Calculated properties

DFT (PBE) run on CoPt3 (Pm-3m) finished: enthalpy of formation = -0.06 eV atom⁻¹
DFT (PBEsol) run on Th2Si(P2O7)3 (P-1) finished: enthalpy of formation = -2.65 eV atom⁻¹
DFT (PBE) run on IrPdGe (P4/nmm) finished: enthalpy of formation = -0.24 eV atom⁻¹
DFT (r2SCAN) run on KZn4As3 (P4/mmm) finished: enthalpy of formation = -0.39 eV atom⁻¹
r2SCAN+rVV10 run on Sr2NbMoO6 (P2_1/c) finished: enthalpy of formation = -2.98 eV atom⁻¹
hybrid DFT (HSE06) run on LuZnBiO (P4/nmm) finished: enthalpy of formation = -1.60 eV atom⁻¹
DFT (r2SCAN) run on W2Mn3B5 (Cmcm) finished: enthalpy of formation = -0.41 eV atom⁻¹
PET-OMAD-S (machine-learned potential) run on SrCd2Ge2 (I4/mmm) finished: enthalpy of formation = -0.34 eV atom⁻¹